orthorhombic Al₁₀Mn₂Sc (space group Cmcm) by r²SCAN => modulus of rigidity (G) 58.6 GPa, tensile modulus 145 GPa, Poisson's ratio ν 0.24, crystal density 3.46 g/cc, bulk modulus 92.6 GPa
monoclinic Y₄C₇ (space group P2₁/c) by r²SCAN => modulus of rigidity (G) 66 GPa, tensile modulus 167 GPa
orthorhombic MnGdB₄ (space group Pbam) by r²SCAN => modulus of rigidity (G) 189 GPa, tensile modulus 426 GPa, Poisson's ratio ν 0.13, crystal density 7.18 g/cc, bulk modulus 189 GPa, elastic anisotropy index Aᵁ 0.13
tetragonal SnGaCu₂Te₄ (space group I4̄2m) by r2SCAN+rVV10 => modulus of rigidity (G) 11.7 GPa, tensile modulus 32.6 GPa, Poisson's ratio ν 0.39, crystal density 5.88 g/cc, bulk modulus 50.4 GPa, elastic anisotropy index Aᵁ 0.48
cubic AuNi₄Ho (space group F4̄3m) by r²SCAN => modulus of rigidity (G) 74.2 GPa, tensile modulus 194 GPa, Poisson's ratio ν 0.30, crystal density 12.1 g/cc, bulk modulus 165 GPa, elastic anisotropy index Aᵁ 0.04
hexagonal Al₃PdLa₂ (space group P6₃/mmc) by r²SCAN => modulus of rigidity (G) 38.9 GPa, tensile modulus 100 GPa, Poisson's ratio ν 0.29, crystal density 5.98 g/cc, bulk modulus 77.7 GPa, elastic anisotropy index Aᵁ 0.17
orthorhombic Ga₄CoSc (space group Cmcm) by r²SCAN => modulus of rigidity (G) 47 GPa, tensile modulus 124 GPa
orthorhombic PdZr₃S (space group Cmcm) by r²SCAN => modulus of rigidity (G) 50.5 GPa, tensile modulus 135 GPa, Poisson's ratio ν 0.33, crystal density 6.93 g/cc, bulk modulus 135 GPa, elastic anisotropy index Aᵁ 0.35
triclinic Ag₅B₂F₁₂ (space group P1̄) by r²SCAN => modulus of rigidity (G) 10.8 GPa, tensile modulus 29.9 GPa, Poisson's ratio ν 0.38, crystal density 5.26 g/cc, bulk modulus 40.2 GPa, elastic anisotropy index Aᵁ 0.77
Bi6SnTe10 (space group R-3m) by r2SCAN+rVV10 => modulus of rigidity (G) 19.4 GPa, tensile modulus 48.2 GPa, Poisson's ratio ν 0.24, crystal density 7.48 g/cc, bulk modulus 29.2 GPa, elastic anisotropy index Aᵁ 1.7
ThIr2Si2 (space group P4/nmm) by r²SCAN => modulus of rigidity (G) 92 GPa, tensile modulus 240 GPa
ScNi2Ge (space group P63/mmc) by r²SCAN => modulus of rigidity (G) 73.3 GPa, tensile modulus 188 GPa, Poisson's ratio ν 0.28, crystal density 6.91 g/cc, bulk modulus 142 GPa, elastic anisotropy index Aᵁ 0.13
triclinic Ba₂Cu₇As₆O₂₄ (space group P1̄) by r2SCAN+U => modulus of rigidity (G) 39 GPa, tensile modulus 102 GPa
rhombohedral magnesium orthovanadate (Mg₃V₂O₈) (space group R3̄m) by r²SCAN => modulus of rigidity (G) 70.8 GPa, tensile modulus 179 GPa, Poisson's ratio ν 0.26, crystal density 3.53 g/cc, bulk modulus 125 GPa, elastic anisotropy index Aᵁ 0.08 [observed: Mg3V2O8 (orthorhombic, Cmce): density 3.473 g/cm³ (calculated crystallographic density)]
tetragonal beryllium arsenide (Be₃As₂) (space group I4̄2d) by r2SCAN+rVV10 => modulus of rigidity (G) 65 GPa, tensile modulus 155 GPa
orthorhombic ScMnYS₄ (space group Imma) by r²SCAN => modulus of rigidity (G) 28 GPa, tensile modulus 75 GPa